DFT results

crystal	symmetry	functional	result
Sr4IrPt3Si4	I-42m	r²SCAN	unit cell volume (24 atoms) 593.5 Å³
AuZn2Ga	R3m	MS-PBEl	cell volume (hexagonal axes) 207.4 Å³; number of formula units Z 3